Formula & Space group & Functional & Calculated bandgap energy [eV] \\
\hline
Mg2BiSbO6 & R-3 & HISS & 4.51 \\
MoF3 & Pm-3m & GW (G0W0 from r²SCAN) & 5.13 \\